First-principles data

formula; space group; system; functional; result
Li(110) on top of C49-structured TiSi2(010); -; -; r2SCAN+rVV10; metal–substrate distance 1.98 angstrom
Ga2Al2GeO8; C2/m; -; DFT-r2SCAN; "elastic shear modulus 98.0 GPa; Young's modulus of elasticity 249 GPa; ν 0.27; ρ 4.91 g cm⁻³; K 172 GPa; AU 0.59"
BaAuGe; P63/mmc; -; DFT-r2SCAN; c-axis resistivity–mean free path product 60.03 10⁻¹⁶ Ω m²
Hf2N2S; P-3m1, No. 164; (0001) surface plane; DFT-r2SCAN; surface formation energy 1.1 J m-2